Calculated properties

| Formula | Symmetry | System | Theory | Remark | Result |
|---|---|---|---|---|---|
| Al2 Pd1 Zr1 | Cmcm | - | r2SCAN meta-GGA | - | mean Bader charge (Zr) 1.42 e; mean Bader charge (Pd) -3.09 e; mean Bader charge (Al) 0.83 e |
| As2 Ti1 Zr1 | P-6m2 | - | r2SCAN meta-GGA | - | width of hyperbolic range 0.00 eV; mean interband ε2 from 800 to 2500 nm 38 |
| Ag2 Ga1 In1 Se4 | I-4 | temp. 300 K | r2SCAN+rVV10 | - | median free path (heat carriers) 4.0 nm; median speed (heat carriers) 1.3 km/s; median lifetime (heat carriers) 3.3 ps |
| F6 Fr3 Mn1 | I4/mmm | - | HSE06 hybrid DFT | - | calculated band gap 3.43 eV |
| Ga1 In1 Rh4 Sc2 | P4/mmm | - | r2SCAN meta-GGA | - | resistivity at 300 K 9.2 μΩ cm |
| Ag1 Cr1 F4 | P2_1/c | - | r2SCAN+U | - | field gradient Vzz (Ag) 10.9 ×10²¹ V/m²; field gradient's asymmetry (Ag) 0.59; field gradient Vzz (Cr) -5.07 ×10²¹ V/m²; field gradient's asymmetry (Cr) 0.10; quadrupole coupling size (Cr) 18.4 MHz; highest NQR line (Cr) 9.20 MHz |
| Co1 Pd1 | Pmma | biaxially strained by -3% in the (001) plane | DFT (PBEsol) | - | lattice constant a 4.096 Å; lattice constant b 2.557 Å; lattice constant c 4.694 Å; density 11.17 g/cm³; mean distance to the nearest neighbour 2.520 Å; shortest distance from Co to its first shell of neighbours 2.486 Å |
| Cl6 Rb1 V1 | C2/m | - | r2SCAN+rVV10 shifted to the HSE06 gap | - | calculated onset above band gap 0.07 eV; onset of direct absorption at 10 per μm 2.03 eV; direct absorption at 589 nm 13 per μm; efficiency of an ideal solar cell 0.5 μm thick by direct absorption 25.3 % |
| N1 Zr4 | Cmce | - | r2SCAN meta-GGA | - | mean on site force constant (Zr) 162 N/m; mean on site force constant (N) 195 N/m |
| Cs1 F6 Ge2 Rb1 | Pm | at the lattice parameters of CsKGe2F6 | r2SCAN meta-GGA | - | lowest optical phonon at the zone centre (negative if imaginary) 38.98 cm⁻¹ |
| thiospinel CuZr2S4(1 0 0) surface | - | - | r2SCAN meta-GGA | on the first side of (100), N next to Zr, H to S | barrier to splitting adsorbed NH3 in r2SCAN 1.42 eV; barrier to splitting gaseous NH3 in r2SCAN 0.30 eV; energy of NH3's fragments side by side in r2SCAN 0.01 eV; transition-state energy for splitting NH3 in r2SCAN 0.299 eV |
| Ga3 In1 N4 | P3m1 | N on the In site (NIn) | DD-RSH-CAM | - | transition level above valence band (+2/+1) 0.65 eV; transition level below conduction band (+2/+1) 1.44 eV; transition level above valence band (+1/0) 1.76 eV; transition level below conduction band (+1/0) 0.33 eV |
| Li1 Na1 S1 | P4/nmm | - | r2SCAN meta-GGA | - | bulk modulus 38 GPa |
| HfTi3Al8 | Cm | - | r2SCAN meta-GGA | - | mean distance from the Hf site to its 12 nearest neighbours 2.865 Å |
| non-crystalline (SiO2)0.506(Al2O3)0.205(SrO)0.289 | - | - | r2SCAN+rVV10 | a learned potential made the glass | mean Born charge (Al) 2.64 e; mean Born charge (O) -1.73 e; mean Born charge (Si) 3.04 e; mean Born charge (Sr) 2.44 e |
| Cd1 Pb2 Se4 Sn1 | R3m | under uniaxial strain of +1.6% in the [0001] direction, other dimensions fixed | r2SCAN meta-GGA | - | lowest optical phonon at the zone centre (negative if imaginary) 31.41 cm⁻¹ |
| Fr2AgInBr6 | Fm-3m | - | r2SCAN+rVV10 | - | electrons per atom (filled shells, Ag 4d) 9.9; band centre from the valence band top (filled shells, Ag 4d) -2.38 eV; electrons per atom (filled shells, In 5s) 0.9; band centre from the valence band top (filled shells, In 5s) -6.17 eV; electrons per atom (filled shells, In 5p) 1.5; electrons per atom (filled shells, Br 4p) 5.5 |
| B2 Dy1 Os1 | Pnma | - | r2SCAN meta-GGA | - | formation energy -0.65 eV per atom |
| Co1 O12 Ti1 V4 | C2 | - | r2SCAN+U | - | elastic constant (C11) 107 GPa; elastic constant (C12) 56.8 GPa; elastic constant (C13) 31.9 GPa; elastic constant (C22) 109 GPa; elastic constant (C23) 31.1 GPa; elastic constant (C33) 91.5 GPa |
| β-sodium metaaluminate | - | p-type transport | r2SCAN + SOC | - | Seebeck coefficient at 600 K (doping 1e+18 per cm³) 833 μV/K; Seebeck coefficient at 600 K (doping 1e+19 per cm³) 634 μV/K; Seebeck coefficient at 600 K (doping 1e+20 per cm³) 436 μV/K; Seebeck coefficient at 600 K (doping 1e+21 per cm³) 238 μV/K |
| Mg3 Pt1 Y3 Zn2 | P-62m | - | r2SCAN meta-GGA | - | elastic constant (C11) 94.4 GPa; elastic constant (C12) 45.5 GPa; elastic constant (C13) 58.0 GPa; elastic constant (C33) 81.4 GPa; elastic constant (C44) 43.1 GPa |
| Au1 Pt9 V2 | P4/mmm | - | r2SCAN + SOC | - | magnetic anisotropy constant 4.19 MJ/m³; magnetic anisotropy energy 2.4 meV per magnetic atom |
| Al4 O11 Y4 | P1 | - | phonons at Γ and the response to a field (r2SCAN) | - | static permittivity, as AMSET was given it 18.8; polar phonon's effective energy 74 meV |
| F7 Sn1 Y1 | P2_1/c | 119Sn Mössbauer spectroscopy | r2SCAN meta-GGA | - | isomer shift against CaSnO3 or SnO2 (Sn) -0.39 mm/s; quadrupole splitting (Sn) 0.14 mm/s; field gradient Vzz (Sn) -1.63 ×10²¹ V/m²; field gradient's asymmetry (Sn) 0.32 |
| Hg2 Mg1 | I4/mmm | - | r2SCAN meta-GGA | metallic, and in good metals electrons carry most of the heat | bulk over shear modulus 4.29; longitudinal sound speed 2.47 km/s; transverse sound speed 1.04 km/s; mean sound speed 1.18 km/s; Debye temperature 126 K; minimum lattice thermal conductivity 0.33 W/(m K) |
| half-Heusler titanium nickel tin(1 0 0) surface | F-43m | NSP calculation | r2SCAN meta-GGA | - | surface energy 2.04 J/m² |
| CaMnPa2O8 | Cmmm | - | r2SCAN shifted to the HSE06 gap | - | refractive index at 589 nm (along a) 2.44; refractive index at 589 nm (along b) 2.22; refractive index at 589 nm (along c) 2.37 |
| Ba2 Sc1 Sr1 | P4mm | - | optB88-vdW | - | formation energy 0.20 eV per atom |
| Sc2GeTe4 | C2/m | - | HSE06 + SOC | - | undoped Seebeck coefficient with scattering by density of states (300 K) -130 μV/K; undoped Seebeck coefficient with scattering by density of states (600 K) -10 μV/K; undoped Seebeck coefficient with scattering by density of states (900 K) -8 μV/K |
| Ba2La2Cu2Ti2O11 | P4/mmm | - | r2SCAN meta-GGA | - | formation energy -2.95 eV per atom |
| Mn2Ir | Pnma | - | r2SCAN meta-GGA | - | mean Bader charge (Mn) 0.67 e; mean Bader charge (Ir) -1.33 e |
| Ag1 P1 Sr1 | P-6m2 | - | rSCAN | - | density of states within about 0.2 eV of the Fermi level 0.120 states/eV per atom |